Calculated properties

[r2SCAN meta-GGA] monoclinic lead(II) selenate, 300 K: 50% thermal conductivity accumulation frequency = 34 1/cm, 90% thermal conductivity accumulation frequency = 395 1/cm
[r2SCAN+U] BiMn₃(BO₃)₄ [C2], 300 K: 50% thermal conductivity accumulation frequency = 69 1/cm, 90% thermal conductivity accumulation frequency = 295 1/cm
[r2SCAN meta-GGA] monoclinic NaSbS2 [C2/c], at 300 K: 50% thermal conductivity accumulation frequency = 37 1/cm, 90% thermal conductivity accumulation frequency = 164 1/cm
[r2SCAN meta-GGA] Sr₂ZnCoO₂Se₂ [P3m1], 300 K: 50% thermal conductivity accumulation frequency = 65 1/cm, 90% thermal conductivity accumulation frequency = 136 1/cm
[r2SCAN+rVV10] GeS [P3m1], at 300 K: 50% thermal conductivity accumulation frequency = 62 1/cm, 90% thermal conductivity accumulation frequency = 108 1/cm
[r2SCAN meta-GGA] AgBi₂RuO₈ [Cmmm], 300 K: 50% thermal conductivity accumulation frequency = 59 1/cm, 90% thermal conductivity accumulation frequency = 154 1/cm
[r2SCAN+rVV10] RbFe₂Se₃ [Cmcm], 600 K: 50% thermal conductivity accumulation frequency = 42 1/cm, 90% thermal conductivity accumulation frequency = 192 1/cm
[r2SCAN+U] vanadium(IV) oxide(A) [P4/ncc], 300 K: 50% thermal conductivity accumulation frequency = 75 1/cm, 90% thermal conductivity accumulation frequency = 241 1/cm